Computed values

crystal	space group	theory	remark	bulk over shear modulus	longitudinal sound speed [km/s]	transverse sound speed [km/s]	mean sound speed [km/s]	Debye temperature [K]	minimum lattice thermal conductivity [W/(m K)]
cubic Ca3Ru4Ge4	I-43m	r²SCAN	metallic, and in good metals electrons carry most of the heat	2.52	5.35	2.72	3.05	337	0.83
SrYS2	R-3m	r²SCAN	metallic, and in good metals electrons carry most of the heat	1.54	5.73	3.38	3.75	388	0.84
hexagonal LaCuZn	P-6m2	r²SCAN	metallic, and in good metals electrons carry most of the heat	4.60	3.38	1.39	1.57	168	0.44
trigonal MgIn4S7	P-3m1	r2SCAN+rVV10	-	4.79	3.48	1.41	1.59	170	0.45
orthorhombic Nb2Ni3Ru3	Pmmm	r²SCAN	metallic, and in good metals electrons carry most of the heat	2.08	6.34	3.43	3.83	481	1.3
orthorhombic Dy6Co2Al	Immm	r²SCAN	metallic, and in good metals electrons carry most of the heat	1.83	3.33	1.87	2.09	215	0.47
monoclinic RuSbTe	P21	r²SCAN	-	1.46	5.07	3.03	3.35	354	0.78
tetragonal Zn2GaSiAs4	I-42m	r²SCAN	metallic, and in good metals electrons carry most of the heat	2.59	4.67	2.36	2.64	281	0.67
cubic Zr4Os2N	Fd-3m	r²SCAN	metallic, and in good metals electrons carry most of the heat	2.10	5.61	3.03	3.38	392	0.98
orthorhombic Sr6Pt(CN2)2N3	P21212	r²SCAN	-	2.37	4.49	2.33	2.61	299	0.75
orthorhombic SrPdTl2	Cmcm	r²SCAN	metallic, and in good metals electrons carry most of the heat	4.12	2.49	1.07	1.21	121	0.29
cubic In7GeIrO8	F-43m	r²SCAN	-	2.55	5.18	2.63	2.95	353	0.94
tetragonal VGaAl2	I-4m2	r²SCAN	metallic, and in good metals electrons carry most of the heat	1.24	7.37	4.59	5.06	621	1.6
trigonal CaPdPt2Si2	P-3m1	r²SCAN	metallic, and in good metals electrons carry most of the heat	2.57	4.34	2.20	2.46	283	0.72
AgMo6S8 Chevrel phase	-	r²SCAN	metallic, and in good metals electrons carry most of the heat	2.65	4.64	2.32	2.61	295	0.74
hexagonal Mg2Co3Si	P63/mmc	r²SCAN	metallic, and in good metals electrons carry most of the heat	1.58	6.66	3.91	4.33	545	1.4